Formula & Symmetry & Theory & Heat capacity at constant pressure at 300 K by r2SCAN [J/(mol K)] & experiment \\
\hline
Sr₄Os₆O₁₉ & I23, cubic & r2SCAN, quasi-harmonic to first order, at constant pressure, with the electrons' part, if any & 557 & - \\
ScGa₃S₆ & P-31m, trigonal & r2SCAN+rVV10, quasi-harmonic to first order, at constant pressure, with the electrons' part, if any & 223 & - \\
wurtzite BeTe & P63mc & r2SCAN, quasi-harmonic to first order, at constant pressure, with the electrons' part, if any & 42.0 & - \\
NiTiTe2 & P-3m1 & r2SCAN, quasi-harmonic to first order, at constant pressure, with the electrons' part, if any & 100.0 & - \\
CuInTe2 & I-42d & r2SCAN, quasi-harmonic to first order, at constant pressure, with the electrons' part, if any & 98.0 & - \\
magnesium cobaltite (MgCo₂O₄) & P2/m, monoclinic & r2SCAN, quasi-harmonic to first order, at constant pressure, with the electrons' part, if any & 122.5 & - \\
CoTaO4 & P-421m & r2SCAN, quasi-harmonic to first order, at constant pressure, with the electrons' part, if any & 107.4 & - \\
Mg₆CoO₇ & R-3, rhombohedral & r2SCAN, quasi-harmonic to first order, at constant pressure, with the electrons' part, if any & 269 & - \\
GeSi3S8 & P-4 & r2SCAN+rVV10, quasi-harmonic to first order, at constant pressure, with the electrons' part, if any & 250 & - \\
magnesium chromite (MgCr₂O₄) & Fd-3m, cubic & r2SCAN, quasi-harmonic to first order, at constant pressure, with the electrons' part, if any & 125.3 & heat capacity = 126.8 J/(mol K) (298 K) \\
Cu₃Ag & P4/nmm, tetragonal & r2SCAN, quasi-harmonic to first order, at constant pressure, with the electrons' part, if any & 99.2 & - \\
Mg₆ZnBe₅Si₆O₂₄ & P1, triclinic & r2SCAN, quasi-harmonic to first order, at constant pressure, with the electrons' part, if any & 655 & - \\
Zr2Ge & I4/mcm & r2SCAN+rVV10, quasi-harmonic to first order, at constant pressure, with the electrons' part, if any & 72.0 & - \\
MgZr(BO₃)₂ & R-3, rhombohedral & r2SCAN, quasi-harmonic to first order, at constant pressure, with the electrons' part, if any & 158 & - \\
HfNbO4 & I41md & r2SCAN, quasi-harmonic to first order, at constant pressure, with the electrons' part, if any & 120.6 & - \\
La3Si6N11 & P4bm & r2SCAN, quasi-harmonic to first order, at constant pressure, with the electrons' part, if any & 316 & - \\